DFT results

Calculations on Sn2AgP2 (R-3m) with rev-vdW-DF2 yield a magnetic moment per formula unit of 0.00 μB.
Calculations on SrSn2Se4 (Ama2) with r²SCAN+rVV10 yield a magnetic moment of 0.00 μB/formula unit.
With r²SCAN+rVV10, we obtain for In2CuLiTe4 (I-4) a net moment per formula unit of 0.00 μB.
With r2SCAN, we obtain for Ac2MgSi3O10 (P-1) a magnetic moment per formula unit of 0.00 μB.
Calculations on barium trisulfide (BaS3) (P-421m) with r2SCAN yield a net magnetic moment of 0.00 μB per formula unit.
Calculations on SnPb2F6 (P31m) with r2SCAN yield a total magnetic moment per formula unit of 0.00 μB.
With PBE, we obtain for Al4Ni3Co (Im-3m) a net moment per formula unit of 1.05 μB.
With r2SCAN, we obtain for Zn3PdMg2La4 (Immm) a total spin moment of 0.00 μB per formula unit.
Calculations on SrBaLi2H6 (Fm-3m) with HSE06 yield a magnetic moment of 0.00 μB per formula unit.
With vdW-DF-cx, we obtain for NiCo2Fe (P4/mmm) a magnetic moment of 6.34 μB per formula unit.
Calculations on Ni2Sb2Se5 (P21/m) with r²SCAN+rVV10 yield a total magnetic moment of 0.00 μB per formula unit.
With r²SCAN+rVV10, we obtain for Sc3C2Cl (P-3m1) a total magnetic moment of 0.00 μB per formula unit.
With r2SCAN, we obtain for BiIn2Sm (P4/mmm) (remark: 4f moments left out) a total magnetic moment per formula unit of 0.00 μB.
With PBEsol, we obtain for MnHg4Se2Te3 (Imm2) (remark: not the ground state) a magnetic moment per formula unit of 4.94 μB.
Calculations on MnSnP2O8 (P21/m) with r²SCAN+U yield a magnetic moment per formula unit of 0.00 μB.
Calculations on TcNaKBr6 (P-31c) with r²SCAN+rVV10 yield a magnetic moment of 0.00 μB per formula unit.
Calculations on Co2ReWB2 (Pmn21) with r2SCAN yield a total spin moment of 0.00 μB/formula unit.
Calculations on Cu2RhTi (I4/mmm) with r²SCAN+rVV10 yield a net magnetic moment of 0.00 μB per formula unit.
Calculations on IrY2Ge (P21/m) with r2SCAN yield a magnetic moment of 0.00 μB/formula unit.
Calculations on VNiY2O6 (P21/c) with r2SCAN yield a net moment per formula unit of 0.00 μB.
With r2SCAN, we obtain for pyroxene-type GaBiO3 a net magnetic moment of 0.00 μB/formula unit.
Calculations on SnPm30N30S (R-3) with HSEsol (remark: 4f moments left out) yield a net moment per formula unit of 0.00 μB.
With r²SCAN+U, we obtain for FeCs3F5 (C2/c) a total magnetic moment of 0.00 μB/formula unit.
With PBEsol, we obtain for iron(II) oxide (FeO) (P42/mmc) (remark: not the ground state) a net moment of 2.03 μB/formula unit.